Calculated properties

At the HSE06 level, ordered LiTlS0.5Te0.5Se (#1) shows a conventional cell volume of 222.3 Å³, a number of atoms in the cell of 8 and a volume per atom of 27.79 Å³. According to r2SCAN+D4, CsGaF4 (#123) has a conventional cell volume of 96.39 Å³ and a number of formula units Z of 1. According to PBEsol, Lu4Sb3Se (#25) has a conventional cell volume of 211.9 Å³ and a number of atoms in the cell of 8. According to HSE03, Sc4Zr2ZnGaC2 (#139) has a conventional cell volume (Z = 2) of 359.0 Å³ and a volume per atom of 17.95 Å³.